First-principles data

| crystal | symmetry | case | theory | result |
|---|---|---|---|---|
| WTaCSi | No. 25 | - | PBEsol | bulk modulus B_0 246 GPa |
| Lu2ThO4F2 | P-3m1 | - | r2SCAN | net spin moment 0.00 μB per atom |
| K2Te | No. 225 | under biaxial strain of -2% in the (001) plane | PBE+D3 | total energy per atom referenced to zero strain 2.826 meV per atom; half-trace of the in-plane stress tensor (compression negative) -0.466 GPa |
| Ti3B2C2 | No. 166 | compare: mixture | PBE | PBE-optimized volume 9.50 Å³ per atom; formation energy (DFT-PBE) -0.926 eV/atom |